Crystal & Symmetry & Functional & Formation energy per atom [eV/atom] & experiment \\
\hline
MgNbIrNi & F-43m & rMS-RPBEl & -0.32 & - \\
rock-salt lead selenide & - & SCAN & -0.56 & formation enthalpy = -23.8 kcal/mol (NaCl type, 298 K) \\
K2OsNCl5 & Pnma & r²SCAN & -1.24 & - \\
orthorhombic CeCmZr$_2$O$_7$ & Imma & r2SCAN+U & -3.82 & - \\